Rb3KNa2Bi2 in P3m1 | r2SCAN+rVV10 | rms displacement at 298 K (Rb, c): 0.164 Å | rms displacement at 298 K (Rb, perpendicular to c): 0.186 Å | rms displacement at 298 K (K, c): 0.178 Å | rms displacement at 298 K (K, perpendicular to c): 0.194 Å | rms displacement at 298 K (Na, c): 0.217 Å | rms displacement at 298 K (Na, perpendicular to c): 0.166 Å
BaSbO2Cl in #63 | r²SCAN | strongest infrared line: 331 cm-1 | strongest infrared line's intensity: 1249 km/mol | total infrared intensity: 2671 km/mol | highest polar longitudinal frequency: 621 cm-1